We ran DFT-PBEsol on In2C3N6 [R32] and found that its average volume per atom is 14.4 Å^3/atom.
When Cs3MoReO8 (cesium molybdenum rhenium oxide) [R3m, No. 160] is calculated with DFT (r2SCAN), the average Bader volume of Cs is 34.6 Å^3, the average Bader volume of Mo is 11.5 Å^3, the average Bader volume of Re is 12.1 Å^3 and the average Bader volume of O is 19.1 Å^3.
When AcS3Sb [P2_1/m, No. 11] is calculated with r2SCAN+rVV10, the computed energy band gap is 2.12 eV.
We ran HSE06+SOC on n-type carriers in NASICON-type BaO24P6Zr4 (remark: The electrons are so heavy that they may hop rather than move in bands, which the calculation assumes) and found that its thermoelectric power (TEP) at 600 K with doping of 1e+18 per cubic centimetre is -752 uV/K, its thermoelectric power (TEP) at 600 K with doping of 1e+19 per cubic centimetre is -553 uV/K, its thermoelectric power (TEP) at 600 K with doping of 1e+20 per cubic centimetre is -355 uV/K and its thermoelectric power (TEP) at 600 K with doping of 1e+21 per cubic centimetre is -156 uV/K.
When LaOsAl4 [Pmma] is calculated with vdW-DF-cx, the mean density of states in a window of roughly ±0.4 eV centred on E_F is 0.415 states/eV per atom.
We ran DFT (r2SCAN) on K3InF6 (potassium indium fluoride) [Pn-3, No. 201] and found that its formation energy relative to the convex hull is 19 meV atom⁻¹, its crystal binding energy relative to isolated atoms is 4.00 eV atom⁻¹ and its D_calc is 3.19 g/cc.
When CoSbTe [Pmn2_1, No. 31] is calculated with DFT (r2SCAN), the electron–phonon coupling constant λ is 0.07, the relative contribution of the three lowest phonon branches to λ is 18 %, the superconducting T_c is 0.00 K, the anisotropic superconducting transition temperature is 0.00 K, the electronic heat capacity coefficient renormalised by electron-phonon coupling is 1.4 mJ/(K² mol of formula units) and the total DOS at the Fermi level (both spins) is 0.19 per eV per atom.
We ran DFT (r2SCAN) on chalcopyrite lithium indium diselenide and found that its D_calc is 4.41 g/cc, its decomposition energy ΔE_d (compound minus competing phases) is -72 meV atom⁻¹ and its crystal binding energy relative to isolated atoms is 3.31 eV atom⁻¹. As measured, LiInSe2 (orthorhombic, Pna21) has a density of 4.47 g/cm³.
When Ca3ScRhO6 (calcium scandium rhodium oxide) [R-3c, No. 167] is calculated with DFT (r2SCAN), the phonon contribution to the Helmholtz free energy (T = 50 K) is 61 meV atom⁻¹, the phonon contribution to the Helmholtz free energy (T = 100 K) is 60 meV atom⁻¹, the phonon contribution to the Helmholtz free energy (T = 200 K) is 52 meV atom⁻¹, the phonon contribution to the Helmholtz free energy (T = 298 K) is 36 meV atom⁻¹, the phonon contribution to the Helmholtz free energy (T = 600 K) is -51 meV atom⁻¹ and the phonon contribution to the Helmholtz free energy (T = 1000 K) is -222 meV atom⁻¹.
We ran hybrid DFT (HSE06) on the N 1s core level of In3AlN4 [Cm] and found that its binding energy E_B (E_VBM = 0) is 394.38 eV.
When intermetallic NbCo3(0001) [R-3m, No. 166] (14.4 Å thick layer) is calculated with DFT-PBEsol, the E_vac − E_F is 4.91 eV.
We ran DFT (r2SCAN) on Na2Cu2NpS4 [C2/m] and found that its magnetic moment is 0.33 μB per atom.
When Hg2MnTe3 (mercury manganese telluride) [P3m1, No. 156] is calculated with r2SCAN+rVV10, the E_f is -0.28 eV atom⁻¹.
We ran r2SCAN+U+rVV10 on TlCuFeBr5 (thallium copper iron bromide) [C2/c, No. 15] and found that its formation energy relative to the convex hull is 65 meV atom⁻¹, its D_calc is 5.16 g/cc and its formation energy per atom including spin-orbit coupling is -0.635 eV atom⁻¹.
We ran DFT (r2SCAN) on intermetallic Nb2Co7(0 0 1) [C2/m, No. 12] (5.8 Å thick layer) and found that its magnetic moment is 1.09 μB per atom.
We ran Stillinger-Weber (force field) on ordered Cd0.8Zn0.2Se0.4Te0.6 [R3m, No. 160] and found that its lowest ω_opt(Γ) (< 0 if imaginary) is 33.08 cm^-1.
When Cu8GdMg3PSe12Si4Te3 [Pm, No. 6] is calculated with DFT (r2SCAN), the E_f is -0.58 eV atom⁻¹.
We ran rVV10 on a 2D slab of ordered BiSbSe1.5Te1.5 [P2/m, No. 10] (2-layer stack) and found that its cleavage energy is 0.44 J/m².
We ran r2SCAN+U on manganese metasilicate clinopyroxene and found that its bulk modulus B_0 is 83 GPa. Experiment gives it a bulk modulus of 102 GPa (clinopyroxene P21/c).
We ran r2SCAN+rVV10 on YAgSe2 (yttrium silver selenide) [P2_12_12_1, No. 19] (remark: with most of the surface rearranged) and found that its elongation ratio of the Wulff shape is 1.01, its degree of flatness of the equilibrium particle shape is 1.01, its Wulff area ratio A_{hkl}/A_total for the dominant form is 17 %, its surface energy weighted by Wulff facet area fractions is 0.71 J/m², its 5 nm particle formation energy is -1.281 eV atom⁻¹ and its equilibrium morphology sphericity is 0.96.
When intermetallic Pd2AgCu3 [P4/mmm, No. 123] is calculated with DFT-PBEsol, the mean density of states in a window of roughly ±0.4 eV centred on E_F is 0.345 states/eV per atom.
We ran r2SCAN+rVV10 on Be3P4Sb2 [P2_12_12, No. 18] and found that its magnetic moment is 0.00 μB per atom.
We ran HSE06 with r2SCAN's spin-orbit shift on phosphorene on SnSe and found that its computed E_g(SnSe) is 1.51 eV and its computed E_g(phosphorene) is 1.55 eV.
When intermetallic Ca2HfIr3 [P6_3/mmc, No. 194] is calculated with DFT-PBEsol, the bulk modulus B_0 is 146 GPa.